DFT results

MgSc2O4 in Pnma
functional: DFT (r2SCAN)
total magnetic moment per atom: 0.00 μ_B/atom

triclinic La<sub>2</sub>Mn<sub>3</sub>Si<sub>5</sub> in P-1, triclinic
functional: DFT (r2SCAN)
total magnetic moment per atom: 0.00 μ_B/atom